DFT results

Calculations on NiZnGa (space group Imma) with HSE06 yield a N(E) within ~0.2 eV of E_F of 0.298 states/eV per atom.

With BEEF-vdW, we obtain for monoclinic Sr-Au-Zn compound Sr2AuZn (space group P21/m) (ε_biax = +0.75% in the (001) plane) a N(E) within ~0.2 eV of E_F of 0.681 states/eV per atom.